Simulation summary

YAs3O9 [Cc], electrons | HSE06 + spin-orbit coupling | thermopower at 900 K for a doping level of 1e+18 cm⁻³: -573 uV/K | thermopower at 900 K for a doping level of 1e+19 cm⁻³: -376 uV/K | thermopower at 900 K for a doping level of 1e+20 cm⁻³: -188 uV/K